Simulation summary

Compound; Symmetry; Method; Result
Sn8IF31; No. 99; optB86b-vdW; cell volume V (Z = 1) 647.2 Å³
copper(II) stannate; No. 73; r2SCAN+rVV10; "unit cell volume 919.2 Å³; number of formula units Z 16; volume per atom 11.49 Å³"